FeRbSe₂ (space group C2/c) / r²SCAN+rVV10 / one-dimensional rms displacement of Rb atoms at 0 K 0.056 Å / one-dimensional rms displacement of Fe atoms at 0 K 0.047 Å / one-dimensional rms displacement of Se atoms at 0 K 0.050 Å
CmHCl₂ (space group R3m) / r²SCAN+rVV10 / rms vibrational amplitude of curium atoms along a single axis at 0 K 0.031 Å / one-dimensional rms displacement of H atoms at 0 K 0.128 Å / one-dimensional rms displacement of Cl atoms at 0 K 0.055 Å
BaSrMnS3 (space group Pnma) / r²SCAN+rVV10 / one-dimensional rms displacement of Ba atoms at 0 K 0.039 Å / one-dimensional rms displacement of Sr atoms at 0 K 0.044 Å / one-dimensional rms displacement of Mn atoms at 0 K 0.047 Å / one-dimensional rms displacement of S atoms at 0 K 0.054 Å
Mn2Al3 (space group P4132) / r²SCAN / one-dimensional rms displacement of Mn atoms at 0 K 0.042 Å / one-dimensional rms displacement of Al atoms at 0 K 0.052 Å
NiCaGe (space group P4/nmm) / r²SCAN / one-dimensional rms displacement of Ca atoms at 0 K 0.051 Å / one-dimensional rms displacement of Ni atoms at 0 K 0.050 Å / one-dimensional rms displacement of Ge atoms at 0 K 0.043 Å